First-principles data

According to r²SCAN, hexagonal Co₃Mn₃Ge₂Te₄ in P6̄m2, No. 187 has a unit cell volume of 250.3 Å³, a number of atoms in the cell of 12 and a volume per atom of 20.86 Å³.
At the r²SCAN+SOC level, triclinic MgAl₂SeSTe₂ in P1, No. 1 shows a unit cell volume (7 atoms) of 198.2 Å³.
According to r²SCAN, rock-salt SnTe in Fm-3m has a unit cell volume of 258.7 Å³ and a number of atoms in the cell of 8.
According to PET-OMat-S (machine-learned potential), rhombohedral erbium thallium selenide ErTlSe₂ in R3̄m, No. 166 has a unit cell volume (hexagonal axes) of 348.7 Å³, a number of atoms in the cell of 12 and a volume per atom of 29.06 Å³.
According to PBEsol, hexagonal titanium indium oxide Ti₄InO₃ in P6₃/mmc, No. 194 has a unit cell volume of 187.1 Å³ and a number of atoms in the cell of 16.
According to r²SCAN+U, InTi15O32 in Amm2 has a unit cell volume (Z = 2) of 1123 Å³.
At the PBEsol level, monoclinic Zr₄Fe₂Ni₂Bi₃Sb in C2, No. 5 shows a unit cell volume of 461.9 Å³, a number of atoms in the cell of 24 and a volume per atom of 19.25 Å³.
At the HISS level, monoclinic barium cadmium phosphide Ba₃Cd₂P₄ in C2/m, No. 12 shows a unit cell volume of 469.3 Å³ and a number of atoms in the cell of 18.
At the r²SCAN level, orthorhombic intermetallic Li₂NiOsIr₄ in Pmm2, No. 25 shows a unit cell volume of 105.4 Å³, a number of formula units Z of 1 and a volume per atom of 13.17 Å³.
According to PBE, monoclinic PbGe₂SiTe₅ in Cm, No. 8 has a unit cell volume (Z = 2) of 593.6 Å³.
At the PET-OMat-S (machine-learned potential) level, orthorhombic intermetallic IrCoNi₂Al₄ in Pmm2, No. 25 shows a unit cell volume (Z = 1) of 99.70 Å³.
At the r²SCAN+U level, monoclinic iron vanadium oxide Fe₂V₄O₁₃ in P2₁/c, No. 14 shows a unit cell volume (Z = 4) of 1123 Å³.
At the PBEsol level, rhombohedral CsSrCaO₆I in R3, No. 146 shows a unit cell volume (hexagonal axes, 30 atoms) of 507.4 Å³.
According to HSE06, Mg3Lu in Fm-3m has a unit cell volume of 384.8 Å³ and a number of atoms in the cell of 16.
At the PET-OMAD-S (machine-learned potential) level, monoclinic BeCd₃SeTe₃ in Cm, No. 8 shows a unit cell volume of 469.3 Å³ and a number of formula units Z of 2.
At the HSE06 level, cubic intermetallic ScNi₅ in F4̄3m, No. 216 shows a unit cell volume of 290.4 Å³ and a number of atoms in the cell of 24.